r²SCAN run on Ta4VFe3 (Pmmm) finished: 5d orbital population per Ta atom (occupied states) = 4.1, mean energy of the filled tantalum 5d states measured from the Fermi level = -2.56 eV, 3d orbital population per V atom (occupied states) = 4.0, mean energy of the filled vanadium 3d states measured from the Fermi level = -1.40 eV, 3d orbital population per Fe atom (occupied states) = 6.8, mean energy of the filled iron 3d states measured from the Fermi level = -2.18 eV
r²SCAN run on PbInGaF6 (P312) finished: E_f = -2.49 eV/atom
r²SCAN run on LaMg2Pd (Cmcm) finished: volume = 23.8 Å³ per atom
r²SCAN run on Mg3FePd12 (P4/mmm) finished: density of states at the Fermi level = 0.93 per eV per atom